Simulation summary

C19H16ClNO2 in P-1
functional: r2SCAN+rVV10
unit cell volume: 758.2 Å³
number of formula units Z: 2

SbAsTe<sub>3</sub> in Pnma, no. 62
functional: rVV10
unit cell volume: 660.5 Å³
number of formula units Z: 4

In<sub>2</sub>TiO<sub>5</sub> in Cmcm, no. 63
functional: HSE
unit cell volume: 423.7 Å³
number of atoms in the cell: 32

Li2PtGa in F-43m
functional: r²SCAN
unit cell volume: 217.4 Å³
number of atoms in the cell: 16

Y<sub>10</sub>Mg<sub>11</sub>Ga<sub>12</sub>O<sub>44</sub> in P-1, no. 2
functional: r²SCAN
unit cell volume: 930.2 Å³
number of atoms in the cell: 77

Ta<sub>5</sub>VW<sub>4</sub> in P4/mmm, no. 123
functional: r²SCAN
unit cell volume (Z = 1): 166.9 Å³
volume per atom: 16.69 Å³

SnSeTe in P3m1, no. 156
functional: rev-vdW-DF2
unit cell volume: 83.74 Å³
number of formula units Z: 1

OH<sub>2</sub>ICl in Cm, no. 8
functional: r2SCAN+D4
unit cell volume (Z = 2): 206.3 Å³
volume per atom: 20.63 Å³

TiNi in Pnma, no. 62
functional: r²SCAN
unit cell volume (8 atoms): 106.9 Å³
volume per atom: 13.36 Å³

SrMgAl<sub>4</sub> in P6/mmm, no. 191
functional: vdW-DF-cx
unit cell volume: 133.9 Å³
number of atoms in the cell: 6
volume per atom: 22.32 Å³

Au<sub>2</sub>CuSn<sub>4</sub> in R-3m, no. 166
functional: r²SCAN
unit cell volume (hexagonal axes): 476.7 Å³
number of atoms in the cell: 21

Cd<sub>2</sub>TeSe in P-4m2, no. 115
functional: GGA-PBE
unit cell volume: 132.0 Å³
number of formula units Z: 1

La<sub>2</sub>TiScO<sub>6</sub> in P4/mmm, no. 123
functional: GGA-PBE
unit cell volume (10 atoms): 129.6 Å³

Sr3Al3N5 in P-1
functional: r²SCAN
unit cell volume: 322.3 Å³
number of formula units Z: 2

Li<sub>2</sub>TaP<sub>2</sub> in P-3m1, no. 164
functional: r²SCAN
unit cell volume (Z = 1): 77.20 Å³
volume per atom: 15.44 Å³

CsCP in R3m, no. 160
functional: GGA-PBEsol
unit cell volume (hexagonal axes): 352.9 Å³
number of formula units Z: 3
volume per atom: 39.21 Å³